Simulation summary

Crystal & Symmetry & Method & Remark & Total spin moment per formula unit [μB] \\
\hline
monoclinic B1 Br1 F3 Rb1 & C2/m, no. 12 & r2SCAN+rVV10 & - & 0.00 \\
orthorhombic Cl2 Nd2 O8 Zr3 & Pbcn, no. 60 & r2SCAN+rVV10 & 4f moments left out & 0.00 \\
orthorhombic Y-Rh-Ga compound Y3Rh3Ga8 & Immm, no. 71 & DFT-r2SCAN & - & 0.00 \\
triclinic Cu2Sn2O5 (copper tin oxide) & P1, no. 1 & r2SCAN+rVV10 & - & 0.00 \\
orthorhombic KLaCdAs2 (potassium lanthanum cadmium arsenide) & Cmc21, no. 36 & r2SCAN+rVV10 & - & 0.00 \\
monoclinic Ge2 Na1 O5 Rb1 & P21/c, no. 14 & DFT-HSE06 & - & 0.00 \\
monoclinic LiBeCl3 (lithium beryllium chloride) & C2/m, no. 12 & r2SCAN+rVV10 & - & 0.00 \\
Pt4Ag5 & I4/mmm & DFT-r2SCAN & - & 0.00 \\
cubic iridium oxide (IrO2) & Pa-3, no. 205 & DFT-r2SCAN & - & 0.6 \\
half-Heusler ZrPdSn & - & DFT-PBE & - & 0.00 \\
orthorhombic Sc-Zr-Nb compound Sc14ZrNb & Amm2, no. 38 & DFT-r2SCAN & - & 0.00 \\
defect pyrochlore PbTcO3 & - & DFT-r2SCAN & - & 2.51 \\
trigonal Fe2Co3Ge (iron cobalt germanide) & P-3m1, no. 164 & DFT-r2SCAN & - & 10.99 \\
monoclinic NiCrO3 (nickel chromium oxide) & P21/c, no. 14 & r2SCAN+rVV10 & - & 0.00 \\
tetragonal Mn-Cr-Ga compound Mn2CrGa3 & P4/mmm, no. 123 & DFT-PBEsol & not the ground state & 1.08 \\
monazite-type calcium selenate & - & r2SCAN+rVV10 & - & 0.00 \\
TcO(SO4) & C2/c & DFT-r2SCAN & - & 0.00 \\
La2CuInW4O16 & P1 & DFT-HSE06 & - & 0.00 \\
monoclinic Ba1 Be1 O4 Si1 & Cm, no. 8 & DFT-r2SCAN & - & 0.00 \\
trigonal F1 Mn1 Se1 & P3m1, no. 156 & DFT (LDA) & - & 4.00 \\
orthorhombic SrCaMn2O6 (strontium calcium manganese oxide) & Pmn21, no. 31 & r2SCAN+U & - & 0.00 \\
Mg2FeO4 & C2/c & r2SCAN+U & - & 0.00 \\
MnGa2Se4 & I-4 & r2SCANh & other calculations of this phase find no net moment & 5.00 \\
hexagonal DyNi6Si4 (dysprosium nickel silicide) & P-6m2, no. 187 & DFT-r2SCAN & 4f moments left out & 0.00 \\
tetragonal KMg4BiAs2 (potassium magnesium bismuth arsenide) & P4mm, no. 99 & DFT-r2SCAN & - & 0.00 \\
rhombohedral Sc2RuAlO6 (scandium ruthenium aluminum oxide) & R-3, no. 148 & rSCAN & another spin order may be lower & 1.00 \\
rhombohedral Fe3RhSi4 (iron rhodium silicide) & R3, no. 146 & DFT-PBEsol & - & 1.31 \\
orthorhombic Mg2ZnO3 (magnesium zinc oxide) & Cmc21, no. 36 & DFT-r2SCAN & - & 0.00 \\
Cr3GaC2 & P63/mmc & DFT-r2SCAN & - & 4.51 \\
Ti6Co5Ir & Immm & DFT-HSE06 & - & 5.40 \\
trigonal Cl1 Ga1 H1 P1 & P-3m1, no. 164 & r2SCAN+rVV10 & - & 0.00 \\
Ce2O3 & P-3m1 & DFT-r2SCAN & the magnetic order is undecided & 0.00 \\